{"formula": "Sr2Pt3", "sg": "No. 71", "xc": "r2SCAN", "volume [Å³/atom]": 23}
{"formula": "Li2NiSc2S5", "sg": "No. 166", "xc": "r2SCAN", "volume [Å³/atom]": 17}
{"formula": "Cu2HgSnSSe3", "sg": "No. 8", "case": "uniaxial [001] strain of -0.5%", "xc": "vdW-DF-cx", "volume [Å³/atom]": 24}
{"formula": "Rb3NbSe4", "sg": "No. 62", "xc": "r²SCAN+rVV10", "volume [Å³/atom]": 35}